Crystal, Symmetry, System, Functional, Remark, Result
CaUSbO2, "I4mm, No. 107", -, r2SCAN, -, ΔE_f -2.62 eV atom⁻¹
BaPbHf2(BO3)4, "R-3c, No. 167", -, r2SCAN, -, ΔE_f -2.97 eV atom⁻¹
CdZn4Te4Se, "Imm2, No. 44", -, G₀W₀@r²SCAN, -, bandgap calculated with G0W0 2.25 eV
ZnSc2TeO6, "Pnma, No. 62", non-spin-polarized, r²SCAN+rVV10, -, cell volume per atom 12.8 Å^3/atom
Y2TaC2, "C2/c, No. 15", -, r2SCAN, -, ε_2 at 3 eV excluding the intraband (Drude) term 8.8; ε_2 at 5 eV excluding the intraband (Drude) term 7.9
CaCu9Sn4, "I4/mcm, No. 140", (001)-oriented surface, r2SCAN, -, DFT-r2SCAN adsorption energy of atomic fluorine -1.251 eV
Sc2InYN4, P2/m, -, LDA, -, lowest zone-center optical phonon frequency (negative if imaginary) 116.3 1/cm
LaCrAl11, "C2/m, No. 12", -, r2SCAN, -, ρλ figure of merit along the worst transport axis 35.6 ×10⁻¹⁶ Ω m²
BaPdGa, "Pbcm, No. 57", -, r2SCAN, -, bandwidth of hyperbolic dispersion 0.00 eV; absorptive part ε_2 of the interband dielectric function averaged from 800 to 2500 nm 29
rock salt strontium telluride, "Fm-3m, No. 225", -, PBE+D3, -, single-crystal elastic constant C33 89.4 GPa; single-crystal elastic constant C44 14.6 GPa; single-crystal elastic constant C66 14.6 GPa
Rb2KScI6, "Fm-3m, No. 225", -, r²SCAN+rVV10, -, cell volume per atom 45.6 Å^3/atom
Cs4EuSn3Se9, "R3, No. 146", -, r²SCAN+rVV10, -, ΔE_hull 0.0 meV/atom; cohesive energy E_c 3.52 eV atom⁻¹; density ρ 4.96 g/cm3; formation energy E_f calculated with spin–orbit coupling (SOC) -1.153 eV atom⁻¹
Sb4O5Br2, P21/c, holes, r²SCAN with spin–orbit coupling, -, Seebeck coefficient at 300 K and a carrier concentration of 1e+18 cm⁻³ 459 uV/K; Seebeck coefficient at 300 K and a carrier concentration of 1e+19 cm⁻³ 269 uV/K; Seebeck coefficient at 300 K and a carrier concentration of 1e+20 cm⁻³ 136 uV/K; Seebeck coefficient at 300 K and a carrier concentration of 1e+21 cm⁻³ 63 uV/K
Mg3CdTe4, "P-43m, No. 215", vacant magnesium site, r²SCAN+rVV10 with HSE06 band edges, further charges may be stable, transition level ε(1-/2-) measured from the VBM 1.35 eV; transition level ε(1-/2-) measured down from the CBM 1.41 eV
K4AsH, "C2/c, No. 15", -, r²SCAN+rVV10, -, calculated direct band gap 0.90 eV
LaTixCr1−xO3 (x = 0.25), "Pnma, No. 62", random solid solution, r²SCAN+U, -, mixing enthalpy 3.4 meV/atom; alloy interaction parameter 0.090 eV per shared site; spin magnetisation per atom 0.00 μB/atom; density ρ 6.58 g/cm3; excess volume relative to Vegard's law 0.1 %